Calculated properties

1. Nb2In2N (P63/mmc): DFT (r2SCAN) unit cell volume 175.0 Å³, number of atoms in the cell 10
2. magnesium cadmium zinc telluride (MgCdZn2Te4) (R3m, rhombohedral): DFT (r2SCAN) unit cell volume (hexagonal axes, 24 atoms) 755.2 Å³
3. GeHf6Si (Pm-3, cubic): hybrid DFT (HSE06) unit cell volume 159.3 Å³, number of formula units Z 1
4. lithium copper silver chloride (LiCuAg2Cl4) (Amm2, orthorhombic): DFT (PBEsol) unit cell volume (Z = 2) 353.7 Å³
5. Al2GaN2P (Cm, monoclinic): PET-MAD-S 1.6 (machine-learned potential) unit cell volume (12 atoms) 160.3 Å³
6. europium titanium chromium arsenide (EuTiCr3As5) (P4/nmm, tetragonal): DFT (r2SCAN) unit cell volume 374.2 Å³, number of atoms in the cell 20
7. La4N3 (Pm-3m): DFT (r2SCAN) unit cell volume (Z = 1) 146.7 Å³, volume per atom 20.95 Å³
8. 1T-SnSe2 (P-3m1): DFT (LDA) unit cell volume (3 atoms) 73.39 Å³
9. tungsten zirconium carbide (W2ZrC3) (P-3m1, trigonal): PET-MAD-S 1.6 (machine-learned potential) unit cell volume 66.81 Å³, number of formula units Z 1
10. intermetallic NbTa (Pm-3m, cubic): DFT (PBEsol) unit cell volume 35.14 Å³, number of atoms in the cell 2
11. CdMgSeTe (R3m, rhombohedral): HSEsol unit cell volume (hexagonal axes) 360.1 Å³, number of formula units Z 3, volume per atom 30.01 Å³
12. rock salt FLi: DFT (LDA) unit cell volume (8 atoms) 59.43 Å³